Calculations on CeMoO4Cl (Pc) with r2SCANh yield an E_form of -2.77 eV/atom. With r2SCAN+rVV10, we obtain for C8H11Cl2N3O4 (P-1) an E_form of -0.41 eV/atom. With r²SCAN, we obtain for SrMg2Ga2 (I4/mmm) an E_form of -0.39 eV/atom. Calculations on rock-salt PbSe (Fm-3m) with HSE06, corrected for spin-orbit coupling yield an E_form of -0.50 eV/atom. When PbSe (Fm-3m) is measured, the formation enthalpy is -102.9 kJ/mol, or -0.5332 eV/atom (298 K). With r2SCAN+D3(BJ), we obtain for TiVSn2S8 (P2/m) an E_form of -0.87 eV/atom. With r2SCAN+U, we obtain for Ba3SrCo4O12 (Pm) an E_form of -1.95 eV/atom. Calculations on ordered YbNi2As0.5P1.5 (Amm2) with r²SCAN yield an E_form of -0.97 eV/atom. Calculations on zirconium dodecaboride (Fm-3m) with vdW-DF2 yield an E_form of -0.19 eV/atom. With r²SCAN, we obtain for SrIrGeSi2 (I4mm) an E_form of -0.63 eV/atom. Calculations on NiRuP6 (C2/m) with r²SCAN yield an E_form of -0.46 eV/atom. Calculations on Mg2SnMoSe6 (P1) (no spin) with r2SCAN+rVV10 yield an E_form of -0.89 eV/atom. With r²SCAN, we obtain for TiCoAs (Pnma) an E_form of -0.76 eV/atom.